Computed values

Ni₂TaTe₂ (Pnma), freestanding sheet, 2 monolayers | r²SCAN+rVV10 | mean density of states in a window of roughly ±0.2 eV centred on EF: 0.475 states/eV per atom